First-principles data

DFT-PBEsol run on HfAu₂Ga [P4/mmm] finished: lowest zone-centre optic mode frequency (negative when imaginary) = 48.72 cm⁻¹
DFT (r2SCAN) run on In₂Al₂P₃Sb [Pmm2] finished: lowest zone-centre optic mode frequency (negative when imaginary) = 50.20 cm⁻¹, Tr(κ_L)/3 at 300 K = 18.11 W/m·K, isotropic average of the lattice thermal conductivity tensor at 300 K in the absence of isotopic disorder = 18.21 W/m·K
HISS run on Ag₂Te₂Se [C2/m] finished: lowest zone-centre optic mode frequency (negative when imaginary) = 36.96 cm⁻¹
PET-OMat-S (machine-learned potential) run on Y₆In₂GaP₃ [C2/m], +1% equibiaxial strain in (010), other strain components zero finished: lowest zone-centre optic mode frequency (negative when imaginary) = 46.03 cm⁻¹
DFT-PBEsol run on Cd₄MgSe₂Te₃ [R3m] finished: lowest zone-centre optic mode frequency (negative when imaginary) = 21.53 cm⁻¹, Tr(κ_L)/3 at 300 K = 3.643 W/m·K, lattice contribution to the thermal conductivity normal to the c axis at 300 K = 4.015 W/m·K, isotropic average of the lattice thermal conductivity tensor at 300 K in the absence of isotopic disorder = 3.699 W/m·K
DFT (r2SCAN) run on In₄AlPBi₄ [I-4m2] finished: lowest zone-centre optic mode frequency (negative when imaginary) = 24.25 cm⁻¹
r²SCAN+D3(BJ) run on ZrSSe [P2₁/m], ε_biax = +1.5% in the (100) plane finished: lowest zone-centre optic mode frequency (negative when imaginary) = 65.04 cm⁻¹
PET-OMat-S (machine-learned potential) run on Cr3Ru [Cmcm] finished: lowest zone-centre optic mode frequency (negative when imaginary) = 48.43 cm⁻¹
SevenNet-0 (machine-learned potential) run on Lu₂NbBiO₈ [C2] finished: lowest zone-centre optic mode frequency (negative when imaginary) = 78.53 cm⁻¹
hybrid DFT (HSE06) run on SrLa2Se3 [P-3m1] finished: lowest zone-centre optic mode frequency (negative when imaginary) = 81.21 cm⁻¹
DFT-PBEsol run on CsLiCu2Br4 [I222], +1% uniaxial strain along [100], other dimensions held finished: lowest zone-centre optic mode frequency (negative when imaginary) = 16.24 cm⁻¹, average high-frequency dielectric constant = 3.319, mean long-wavelength refractive index = 1.822
DFT (r2SCAN) run on NaHf₂N₃ [P-3m1], ε_biax = +1% in the (0001) plane finished: lowest zone-centre optic mode frequency (negative when imaginary) = 66.75 cm⁻¹